Simulation summary

At the DFT-LDA level, IrCu2Al [P2/m, #10] shows a unit cell volume of 49.77 Å³ and a number of formula units Z of 1.
According to r2SCAN meta-GGA, NbCrCo2 [P4/mmm, #123] has a conventional cell volume (4 atoms) of 52.80 Å³ and a volume per atom of 13.20 Å³.
At the DFT-LDA level, MgCd2SeTe2 [P3m1, #156] shows a cell volume V of 183.4 Å³ and a number of formula units Z of 1.
At the r2SCAN+D3(BJ) level, ZrS2I2 [P-1] shows a unit-cell volume of 309.4 Å³ and a number of atoms in the cell of 10.
At the GFN1-xTB (tight binding) level, Al5GaP6 [P31m, #157] shows a unit-cell volume of 259.2 Å³, a number of formula units Z of 1 and a volume per atom of 21.60 Å³.
At the DFT (PBEsol) level, SnTi2SiO8 [Cmm2, #35] shows a unit-cell volume of 243.0 Å³ and a number of formula units Z of 2.
According to r2SCAN meta-GGA, AuGeNbO5 [P21/c, #14] has a unit cell volume (Z = 4) of 377.3 Å³.
At the revTPSS level, A7 antimony shows a cell volume V (hexagonal axes) of 181.4 Å³, a number of atoms in the cell of 6 and a volume per atom of 30.23 Å³.
According to GFN1-xTB (tight binding), GaAlAs2 [Pmm2] has a volume of the conventional unit cell of 273.6 Å³, a number of formula units Z of 3 and a volume per atom of 22.80 Å³.
At the HSE06 hybrid DFT level, Li2CdHfS4 [Pmn21, #31] shows a cell volume V of 370.2 Å³ and a number of atoms in the cell of 16.
According to DFT (PBEsol), In5BN6 [P3m1] has a cell volume (12 atoms) of 168.4 Å³.
At the rMS-RPBEl level, Sr2HfMoO6 [Fm-3m, #225] shows a unit-cell volume (40 atoms) of 539.8 Å³ and a volume per atom of 13.49 Å³.